1. Y6Ag5Ga [Cmmm]: r2SCAN bulk modulus 72 GPa
2. Ba2HfZrS6 [No. 225]: r²SCAN+rVV10 distance to the next valence band 0.00 eV